DFT results

According to revTPSS, Ca₂SbI in R3̄m, #166 has a unit cell volume (hexagonal axes, Z = 3) of 415.0 Å³.
According to PBE, PtNi₂ in P2₁/m, #11 has a volume of the conventional unit cell of 76.07 Å³ and a number of formula units Z of 2.
At the r2SCAN+rVV10 level, Sc₃Zr₃Si₂P₄S₂₄Cl in P1, #1 shows a unit cell volume (37 atoms) of 852.9 Å³.
According to PET-OMat-S (machine-learned potential), MgNi₅Sn in P4/mmm, #123 has a cell volume V (Z = 1) of 95.87 Å³.
At the PBEsol level, InGaS2Te in Cc shows a unit cell volume (Z = 4) of 562.6 Å³.
At the r2SCAN level, NbON in I4₁md, #109 shows a unit cell volume (Z = 4) of 157.9 Å³.
At the HSE06 level, SrLi2SiSSe3 in Cm shows a volume of the unit cell of 365.5 Å³, a number of formula units Z of 2 and a volume per atom of 22.85 Å³.
At the SevenNet-0 (machine-learned potential) level, ScAlO3 perovskite in Pnma shows a volume of the unit cell (20 atoms) of 191.1 Å³.